Simulation summary

## Zr2IrAl (P21/m)
r²SCAN results
energy above the hull (EAH): 79 meV/atom
cohesive energy: 6.28 eV atom⁻¹
electronic DOS g(E_F): 0.74 per eV per atom
bare linear specific-heat coefficient γ_b: 7.00 mJ/(mol K²)
volumetric mass density: 8.71 g/cm³
formation energy per atom including spin-orbit coupling: -0.756 eV atom⁻¹

## PbCoTc2O8 (C2/m)
r2SCAN+U results
energy above the hull (EAH): 103 meV/atom
electronic DOS g(E_F): 0.39 per eV per atom
bare linear specific-heat coefficient γ_b: 11.0 mJ/(mol K²)
volumetric mass density: 5.22 g/cm³
formation energy per atom including spin-orbit coupling: -1.461 eV atom⁻¹

## Ba3Ti2O6 (I4/mmm)
r2SCAN+U results
energy above the hull (EAH): 58 meV/atom
electronic DOS g(E_F): 0.15 per eV per atom
bare linear specific-heat coefficient γ_b: 4.0 mJ/(mol K²)
volumetric mass density: 5.76 g/cm³

## Pt2RhS4 (Imma)
r²SCAN results
energy above the hull (EAH): 100 meV/atom
cohesive energy: 4.54 eV atom⁻¹
electronic DOS g(E_F): 0.52 per eV per atom
bare linear specific-heat coefficient γ_b: 8.54 mJ/(mol K²)
volumetric mass density: 8.41 g/cm³
formation energy per atom including spin-orbit coupling: -0.449 eV atom⁻¹

## Ag14AuSn (Amm2)
r²SCAN results
energy above the hull (EAH): 13 meV/atom
cohesive energy: 2.93 eV atom⁻¹
electronic DOS g(E_F): 0.31 per eV per atom
bare linear specific-heat coefficient γ_b: 11.7 mJ/(mol K²)
volumetric mass density: 10.73 g/cm³
formation energy per atom including spin-orbit coupling: -0.003 eV atom⁻¹

## TaIr2Cu (I4/mmm)
r²SCAN results
energy above the hull (EAH): 44 meV/atom
cohesive energy: 7.02 eV atom⁻¹
electronic DOS g(E_F): 0.47 per eV per atom
bare linear specific-heat coefficient γ_b: 4.48 mJ/(mol K²)
volumetric mass density: 18.07 g/cm³
formation energy per atom including spin-orbit coupling: -0.500 eV atom⁻¹

## La2IrGa2 (C2/m)
r²SCAN results
energy above the hull (EAH): 48 meV/atom
cohesive energy: 4.91 eV atom⁻¹
electronic DOS g(E_F): 0.80 per eV per atom
bare linear specific-heat coefficient γ_b: 9.40 mJ/(mol K²)
volumetric mass density: 8.41 g/cm³
formation energy per atom including spin-orbit coupling: -0.775 eV atom⁻¹

## Pu3AsO3 (R-3)
r²SCAN results
energy above the hull (EAH): 69 meV/atom
cohesive energy: 5.80 eV atom⁻¹
electronic DOS g(E_F): 0.47 per eV per atom
bare linear specific-heat coefficient γ_b: 7.84 mJ/(mol K²)
volumetric mass density: 10.25 g/cm³
formation energy per atom including spin-orbit coupling: -2.766 eV atom⁻¹